First-principles data

We ran r2SCAN meta-GGA on Pt2Ga3(10-10) (space group P-3m1) (top layer half a layer of Ga, then PtGa) and found that its tensile surface stress averaged over directions is 1.3 N/m.
When Nb2VO6(110) (space group P4_2/mnm) (top layer 3 O, then Nb4V2O6) is calculated with r2SCAN meta-GGA, the tensile surface stress averaged over directions is 1.1 N/m.
When η-Mn3N2(001) (top layer MnN, then Mn) is calculated with r2SCAN meta-GGA, the tensile surface stress averaged over directions is 3.8 N/m.
When Ba2LaInSe4(111) (space group P2/m) (top layer Se, then Ba2LaInSe2) is calculated with r²SCAN+rVV10, the tensile surface stress averaged over directions is 0.5 N/m.
We ran r2SCAN meta-GGA on SrZn2(011) (space group Imma) (top layer Sr, then Zn) and found that its tensile surface stress averaged over directions is 0.9 N/m.
When TmOsB4(100) (space group Pbam) (top layer B (out of TmOsB), then B, TmOs (out of TmOsB) and B) is calculated with r2SCAN meta-GGA, the tensile surface stress averaged over directions is 1.6 N/m.
We ran r2SCAN meta-GGA on the (123) surface of YSc5In6 (space group Immm) (ending in YSc5In6 over YSc5In6) and found that its tensile surface stress averaged over directions is 1.1 N/m.
When CoNi7Si8(01-1) (space group P-1) (top layer Ni, then Si, Ni, Si, Si and Ni) is calculated with r2SCAN meta-GGA, the tensile surface stress averaged over directions is 1.9 N/m.
We ran r²SCAN+rVV10 on AgAuTe4(102) (space group P2/c) (top layer 2 Te, then AgAu) and found that its tensile surface stress averaged over directions is 0.7 N/m.
We ran r²SCAN+rVV10 on KU2Se6(001) (space group Immm) (top layer half a layer of K, then 2 Se) and found that its tensile surface stress averaged over directions is -0.1 N/m.
We ran r2SCAN meta-GGA on Ti2MoSn(110) (space group P4/mmm) (top layer Ti2MoSn, then Ti2MoSn) and found that its tensile surface stress averaged over directions is 3.2 N/m.
We ran r2SCAN meta-GGA on the (100) surface of TaRuRhZn (space group F-43m) (ending in half a plane of TaZn over RuRh) and found that its tensile surface stress averaged over directions is 3.6 N/m.
When Ba3Bi2(PO4)4(100) (space group C2/c) (top layer half a layer of Ba, then O) is calculated with r2SCAN meta-GGA, the tensile surface stress averaged over directions is -0.3 N/m.
When the (011) surface of SrAu2SnS4 (space group I222) (ending in half a plane of Sr over S) is calculated with r²SCAN+rVV10, the tensile surface stress averaged over directions is 0.1 N/m.
When NiRh2S4(111) (space group Fd-3m) (top layer half a layer of Rh, then Ni) is calculated with r2SCAN meta-GGA, the tensile surface stress averaged over directions is 0.2 N/m.
When the (010) surface of Ti3SiO (space group Cmcm) (ending in half a plane of O over Ti) is calculated with r2SCAN meta-GGA, the tensile surface stress averaged over directions is -0.4 N/m.